Formula	Symmetry	Theory	sum of the elastic compliance constants s11 and s12 at 0 K [1/TPa]	Compliance coefficient S13 (0 K) [1/TPa]	Compliance coefficient S33 (0 K) [1/TPa]
Ga4V2O9	#165	r2SCAN+U	2.25	-0.93	3.66
Sr4IrO6	#167	r²SCAN	5.23	-1.57	5.54